r2SCAN meta-GGA gives Co<sub>2</sub>FeSi (Fm-3m) (evaluated at temperature T = 600 K) (remark: metallic, and in good metals electrons carry most of the heat; by PBEsol, their part is 100 W/(m K) at 300 K; the lattice part leaves out scattering by electrons, so may be too high) a lattice thermal conductivity κ<sub>L</sub> of 14 W/(m·K), a k<sub>L</sub> (no isotope scattering) of 14 W/(m·K), a lattice thermal conductivity at a grain size of 100 nm of 11 W/(m·K), a phononic thermal diffusivity of 3.8 mm²/s, a heat capacity at constant volume (C<sub>v</sub>) of 3.65 MJ/(m³ K) and an anharmonic linewidth/frequency (heat-capacity-weighted, %) of 0.95. r2SCAN meta-GGA predicts that löllingite (FeAs<sub>2</sub>) (evaluated at temperature T = 300 K) has a lattice thermal conductivity κ<sub>L</sub> of 38 W/(m·K), a k<sub>L</sub> (no isotope scattering) of 38 W/(m·K), a lattice thermal conductivity at a grain size of 100 nm of 23 W/(m·K), a phononic thermal diffusivity of 15 mm²/s, a heat capacity at constant volume (C<sub>v</sub>) of 2.49 MJ/(m³ K) and an anharmonic linewidth/frequency (heat-capacity-weighted, %) of 0.29. r²SCAN+rVV10 predicts that La2NI3 (C2/m) (at 300 K) has a lattice thermal conductivity κ<sub>L</sub> of 1.6 W/(m·K), a k<sub>L</sub> (no isotope scattering) of 1.6 W/(m·K), a lattice thermal conductivity at a grain size of 100 nm of 1.3 W/(m·K), a phononic thermal diffusivity of 1.4 mm²/s, a heat capacity at constant volume (C<sub>v</sub>) of 1.16 MJ/(m³ K) and an anharmonic linewidth/frequency (heat-capacity-weighted, %) of 3.2. r²SCAN+U+rVV10 predicts that K<sub>3</sub>VBr<sub>6</sub> (R-3c) (evaluated at temperature T = 300 K) has a lattice thermal conductivity κ<sub>L</sub> of 0.54 W/(m·K), a k<sub>L</sub> (no isotope scattering) of 0.54 W/(m·K), a lattice thermal conductivity at a grain size of 100 nm of 0.46 W/(m·K), a phononic thermal diffusivity of 0.43 mm²/s, a heat capacity at constant volume (C<sub>v</sub>) of 1.26 MJ/(m³ K) and an anharmonic linewidth/frequency (heat-capacity-weighted, %) of 7.3. r²SCAN+U gives MnHfO<sub>4</sub> (P2/c) (evaluated at temperature T = 600 K) a lattice thermal conductivity κ<sub>L</sub> of 2.4 W/(m·K), a k<sub>L</sub> (no isotope scattering) of 2.4 W/(m·K), a lattice thermal conductivity at a grain size of 100 nm of 2.2 W/(m·K), a phononic thermal diffusivity of 0.65 mm²/s, a heat capacity at constant volume (C<sub>v</sub>) of 3.69 MJ/(m³ K) and an anharmonic linewidth/frequency (heat-capacity-weighted, %) of 4.9. r²SCAN+U gives CrSbO<sub>4</sub> (Cmmm) (evaluated at temperature T = 600 K) an a-axis lattice thermal conductivity of 19 W/(m·K), a lattice thermal conductivity along the b axis of 15 W/(m·K) and a LTC along the c-axis of 32 W/(m·K). r2SCAN meta-GGA gives BaSn<sub>2</sub>O<sub>3</sub> (Cmcm) (evaluated at temperature T = 300 K) a lattice thermal conductivity κ<sub>L</sub> of 1.4 W/(m·K), a k<sub>L</sub> (no isotope scattering) of 1.4 W/(m·K), a lattice thermal conductivity at a grain size of 100 nm of 1.2 W/(m·K), a phononic thermal diffusivity of 0.80 mm²/s, a heat capacity at constant volume (C<sub>v</sub>) of 1.72 MJ/(m³ K) and an anharmonic linewidth/frequency (heat-capacity-weighted, %) of 6.0. r2SCAN meta-GGA predicts that Na<sub>2</sub>PtF<sub>6</sub> (P321) (evaluated at temperature T = 300 K) has an a-axis lattice thermal conductivity of 1.0 W/(m·K), a lattice thermal conductivity along the b axis of 1.0 W/(m·K) and a LTC along the c-axis of 0.89 W/(m·K). r2SCAN meta-GGA predicts that Ba<sub>4</sub>PtTi<sub>2</sub>O<sub>10</sub> (Cmce) (evaluated at temperature T = 300 K) has an a-axis lattice thermal conductivity of 2.3 W/(m·K), a lattice thermal conductivity along the b axis of 1.4 W/(m·K) and a LTC along the c-axis of 2.0 W/(m·K). In experiments on InSe (γ, R3m), the thermal conductivity is 8.5 W/(m K) (in the basal plane). r²SCAN+rVV10 gives InSe (Pnnm) (evaluated at temperature T = 300 K) a lattice thermal conductivity κ<sub>L</sub> of 3.9 W/(m·K), a k<sub>L</sub> (no isotope scattering) of 4.0 W/(m·K), a lattice thermal conductivity at a grain size of 100 nm of 2.4 W/(m·K), a phononic thermal diffusivity of 2.6 mm²/s, a heat capacity at constant volume (C<sub>v</sub>) of 1.52 MJ/(m³ K) and an anharmonic linewidth/frequency (heat-capacity-weighted, %) of 1.5. When TlGaTe2 (I4/mcm) is measured, the thermal conductivity is 0.5 W/(m K) (TlSe type). r²SCAN+rVV10 gives TlGaTe<sub>2</sub> (I4/mcm) (evaluated at temperature T = 300 K) a lattice thermal conductivity κ<sub>L</sub> of 0.69 W/(m·K), a k<sub>L</sub> (no isotope scattering) of 0.71 W/(m·K), a lattice thermal conductivity at a grain size of 100 nm of 0.59 W/(m·K), a phononic thermal diffusivity of 0.53 mm²/s, a heat capacity at constant volume (C<sub>v</sub>) of 1.32 MJ/(m³ K) and an anharmonic linewidth/frequency (heat-capacity-weighted, %) of 6.9. r2SCAN meta-GGA gives FeCo<sub>2</sub>B (Pnma) (evaluated at temperature T = 600 K) (remark: metallic, and in good metals electrons carry most of the heat; the lattice part leaves out scattering by electrons, so may be too high) an a-axis lattice thermal conductivity of 4.7 W/(m·K), a lattice thermal conductivity along the b axis of 5.4 W/(m·K) and a LTC along the c-axis of 3.9 W/(m·K). r2SCAN meta-GGA predicts that Sr3Rh2O6 (R-3c) (at 300 K) has an a-axis lattice thermal conductivity of 3.9 W/(m·K), a lattice thermal conductivity along the b axis of 3.9 W/(m·K) and a LTC along the c-axis of 6.9 W/(m·K). r²SCAN+rVV10 predicts that TlYTe2 (R-3m) (at 300 K) has a lattice thermal conductivity κ<sub>L</sub> of 1.4 W/(m·K), a k<sub>L</sub> (no isotope scattering) of 1.4 W/(m·K), a lattice thermal conductivity at a grain size of 100 nm of 0.99 W/(m·K), a phononic thermal diffusivity of 1.1 mm²/s, a heat capacity at constant volume (C<sub>v</sub>) of 1.19 MJ/(m³ K) and an anharmonic linewidth/frequency (heat-capacity-weighted, %) of 2.9. r²SCAN+rVV10 predicts that ZrSn<sub>2</sub>Se<sub>4</sub> (Pbam) (evaluated at temperature T = 300 K) has an a-axis lattice thermal conductivity of 0.39 W/(m·K), a lattice thermal conductivity along the b axis of 0.52 W/(m·K) and a LTC along the c-axis of 2.8 W/(m·K). r²SCAN+U gives SrFe<sub>3</sub>(P<sub>2</sub>O<sub>7</sub>)<sub>2</sub> (P2<sub>1</sub>/c) (evaluated at temperature T = 600 K) a lattice thermal conductivity κ<sub>L</sub> of 1.8 W/(m·K), a k<sub>L</sub> (no isotope scattering) of 1.8 W/(m·K), a lattice thermal conductivity at a grain size of 100 nm of 1.6 W/(m·K), a phononic thermal diffusivity of 0.59 mm²/s, a heat capacity at constant volume (C<sub>v</sub>) of 3.03 MJ/(m³ K) and an anharmonic linewidth/frequency (heat-capacity-weighted, %) of 4.0. r²SCAN+U predicts that CaMnFeF<sub>6</sub> (P4<sub>2</sub>nm) (evaluated at temperature T = 300 K) has a lattice thermal conductivity κ<sub>L</sub> of 3.6 W/(m·K), a k<sub>L</sub> (no isotope scattering) of 3.6 W/(m·K), a lattice thermal conductivity at a grain size of 100 nm of 3.1 W/(m·K), a phononic thermal diffusivity of 1.3 mm²/s, a heat capacity at constant volume (C<sub>v</sub>) of 2.65 MJ/(m³ K) and an anharmonic linewidth/frequency (heat-capacity-weighted, %) of 4.5. r2SCAN meta-GGA predicts that antifluorite Na<sub>2</sub>O (evaluated at temperature T = 300 K) has a lattice thermal conductivity κ<sub>L</sub> of 9.9 W/(m·K), a k<sub>L</sub> (no isotope scattering) of 9.9 W/(m·K), a lattice thermal conductivity at a grain size of 100 nm of 7.5 W/(m·K), a phononic thermal diffusivity of 3.8 mm²/s, a heat capacity at constant volume (C<sub>v</sub>) of 2.65 MJ/(m³ K) and an anharmonic linewidth/frequency (heat-capacity-weighted, %) of 4.6. r²SCAN+rVV10 predicts that LaAuTe2 (Pbcm) (at 300 K) has a lattice thermal conductivity κ<sub>L</sub> of 1.2 W/(m·K), a k<sub>L</sub> (no isotope scattering) of 1.2 W/(m·K), a lattice thermal conductivity at a grain size of 100 nm of 0.95 W/(m·K), a phononic thermal diffusivity of 0.87 mm²/s, a heat capacity at constant volume (C<sub>v</sub>) of 1.39 MJ/(m³ K) and an anharmonic linewidth/frequency (heat-capacity-weighted, %) of 2.5. r2SCAN meta-GGA gives ordered Ba<sub>0.5</sub>Sr<sub>0.5</sub>Al<sub>2</sub>O<sub>4</sub> (Imm2) (evaluated at temperature T = 300 K) an a-axis lattice thermal conductivity of 3.7 W/(m·K), a lattice thermal conductivity along the b axis of 3.8 W/(m·K) and a LTC along the c-axis of 3.7 W/(m·K). r2SCAN meta-GGA gives CuInAl<sub>4</sub>S<sub>8</sub> (R3m) (evaluated at temperature T = 600 K) a lattice thermal conductivity κ<sub>L</sub> of 2.4 W/(m·K), a k<sub>L</sub> (no isotope scattering) of 2.4 W/(m·K), a lattice thermal conductivity at a grain size of 100 nm of 1.8 W/(m·K), a phononic thermal diffusivity of 1.1 mm²/s, a heat capacity at constant volume (C<sub>v</sub>) of 2.16 MJ/(m³ K) and an anharmonic linewidth/frequency (heat-capacity-weighted, %) of 4.7. r²SCAN+U predicts that CrP<sub>3</sub>O<sub>9</sub> (P2<sub>1</sub>/c) (evaluated at temperature T = 300 K) has an a-axis lattice thermal conductivity of 1.8 W/(m·K), a lattice thermal conductivity along the b axis of 2.0 W/(m·K) and a LTC along the c-axis of 2.2 W/(m·K). r2SCAN meta-GGA predicts that Pb<sub>8</sub>Zn(BO<sub>3</sub>)<sub>6</sub> (R-3) (evaluated at temperature T = 300 K) has an a-axis lattice thermal conductivity of 0.76 W/(m·K), a lattice thermal conductivity along the b axis of 0.76 W/(m·K) and a LTC along the c-axis of 0.63 W/(m·K). Experiment gives KH2PO4 (I-42d) a thermal conductivity of 1.21 W/(m K) (312 K). r2SCAN meta-GGA predicts that KH<sub>2</sub>PO<sub>4</sub> (Fdd2) (evaluated at temperature T = 300 K) has a lattice thermal conductivity κ<sub>L</sub> of 1.9 W/(m·K), a k<sub>L</sub> (no isotope scattering) of 1.9 W/(m·K) and a heat capacity at constant volume (C<sub>v</sub>) of 1.88 MJ/(m³ K).